Crystal; Space group; Method; Result
La2YO3; P-3m1; r²SCAN; "La 5d partial density of states at the Fermi level per eV per La atom 0.92; La 4f partial density of states at the Fermi level per eV per La atom 0.21; Y 4d partial density of states at the Fermi level per eV per Y atom 0.29; O 2p partial density of states at the Fermi level per eV per O atom 0.070"
Ti3MoPt; Cmcm; r²SCAN; "Ti 3d partial density of states at the Fermi level per eV per Ti atom 0.66; Mo 4d partial density of states at the Fermi level per eV per Mo atom 0.33; Pt 5d partial density of states at the Fermi level per eV per Pt atom 0.10"
SrRhAg; Imma; r²SCAN; "Sr 4d partial density of states at the Fermi level per eV per Sr atom 0.31; Rh 4d partial density of states at the Fermi level per eV per Rh atom 1.22; Ag 4d partial density of states at the Fermi level per eV per Ag atom 0.10"
TaVB2; Amm2; r²SCAN; "Ta 5d partial density of states at the Fermi level per eV per Ta atom 0.28; V 3d partial density of states at the Fermi level per eV per V atom 0.62; B 2p partial density of states at the Fermi level per eV per B atom 0.038"
SrYIn2; P4/mmm; r²SCAN; "Y 4d partial density of states at the Fermi level per eV per Y atom 0.88; Sr 4d partial density of states at the Fermi level per eV per Sr atom 0.37; In 5s partial density of states at the Fermi level per eV per In atom 0.045; In 5p partial density of states at the Fermi level per eV per In atom 0.38"
Pt12Cu3Al; P4/mmm; r²SCAN; "Pt 5d partial density of states at the Fermi level per eV per Pt atom 0.82; Cu 3d partial density of states at the Fermi level per eV per Cu atom 0.29; Al 3p partial density of states at the Fermi level per eV per Al atom 0.13"
Ta8Nb3; C2/m; r²SCAN; "Ta 5d partial density of states at the Fermi level per eV per Ta atom 1.04; Nb 4d partial density of states at the Fermi level per eV per Nb atom 1.10"
MgMnRuGa; F-43m; r²SCAN; "Mn 3d partial density of states at the Fermi level per eV per Mn atom 0.20; Ru 4d partial density of states at the Fermi level per eV per Ru atom 0.51; Ga 4s partial density of states at the Fermi level per eV per Ga atom 0.033; Ga 4p partial density of states at the Fermi level per eV per Ga atom 0.23"
ZrAg2; Cmcm; r²SCAN; "Zr 4d partial density of states at the Fermi level per eV per Zr atom 0.58; Ag 4d partial density of states at the Fermi level per eV per Ag atom 0.030"
BaCaSi2; Pmc21; r²SCAN; "Ba 5d partial density of states at the Fermi level per eV per Ba atom 0.57; Ca 3d partial density of states at the Fermi level per eV per Ca atom 0.29; Si 3p partial density of states at the Fermi level per eV per Si atom 0.18"
MgMn3Rh4; Pmmm; r²SCAN; "Mn 3d partial density of states at the Fermi level per eV per Mn atom 0.58; Rh 4d partial density of states at the Fermi level per eV per Rh atom 0.81"
TaNbAu2; Pmma; r²SCAN; "Ta 5d partial density of states at the Fermi level per eV per Ta atom 0.82; Nb 4d partial density of states at the Fermi level per eV per Nb atom 0.85; Au 5d partial density of states at the Fermi level per eV per Au atom 0.12"